Simulation summary

amorphous Fe-B-C (22 at.% B and 5 at.% C, balance Fe)
functional: r2SCAN
remark: a learned potential made the glass
density: 7.22 g/cm³

AgCl5MnRb in #15
functional: r2SCAN+U+rVV10
electron density of states mass: 5.6 m_e
effective density of conduction states at 300 K: 3.4e+20 per cm³
distance to the next conduction band of its spin: 4.25 eV
hole mass: 4.6 m_e
hole density of states mass: 8.4 m_e
effective density of valence states at 300 K: 6.1e+20 per cm³

Li2PuF6 in P-31m
functional: r2SCAN
nearest neighbours (Li–F): 2.00 Å
nearest neighbours (Pu–F): 2.17 Å

Bi2O6SrTi in #146
functional: BEEF-vdW
onset of strong absorption (10 per μm): 2.978 eV
reflectance at 589 nm: 21.79 %
refractive index at 589 nm: 2.751
extinction coefficient at 589 nm: 0.000
refractive index at 193 nm: 1.711
extinction coefficient at 193 nm: 1.781

F12Li3RbZn4 in #204
functional: r2SCAN
distance to the next valence band: 0.00 eV

Mo2RuV3 in #65
functional: r2SCAN
electrons per atom (filled shells, V 3d): 3.8
band centre from the Fermi level (filled shells, V 3d): -2.11 eV
electrons per atom (filled shells, Mo 4d): 5.4
band centre from the Fermi level (filled shells, Mo 4d): -2.46 eV
electrons per atom (filled shells, Ru 4d): 7.3
band centre from the Fermi level (filled shells, Ru 4d): -3.19 eV

Sr3Ga2Sb4 in C2/c, at 300 K
functional: r2SCAN+rVV10
frequency below which heat is carried in 100 nm grains (50%): 39 cm-1
frequency below which heat is carried in 100 nm grains (90%): 103 cm-1

Cs2Cu3F12Li in #166
functional: r2SCAN shifted to the HSE06 gap
refractive index at 589 nm (across c): 1.89
refractive index at 589 nm (along c): 1.77

FSY in #166
functional: r2SCAN
elastic constant (C11): 149 GPa
elastic constant (C12): 48.9 GPa
elastic constant (C13): 45.4 GPa
elastic constant (C33): 166 GPa
elastic constant (C44): 23.6 GPa
elastic constant (C14): -9.8 GPa

NiO3Si in #148, -2.25% uniaxial strain along [0001], other dimensions held
functional: WC
largest spin moment on one atom: 1.577 μB

Ge6Hf2Nb in #21
functional: r2SCAN
nearest neighbours (Ge–Ge): 2.70 Å
nearest neighbours (Nb–Ge): 2.72 Å
nearest neighbours (Hf–Ge): 2.74 Å

C4H12CaO10 in #2, CB electrons
functional: HSE06 + spin-orbit coupling
remark: The electrons are so heavy that they may hop rather than move in bands, which the calculation assumes
highest power factor over relaxation time (300 K): 5.4 ×10¹⁰ W/(m K² s)
highest power factor over relaxation time (600 K): 7.8 ×10¹⁰ W/(m K² s)
highest power factor over relaxation time (900 K): 7.9 ×10¹⁰ W/(m K² s)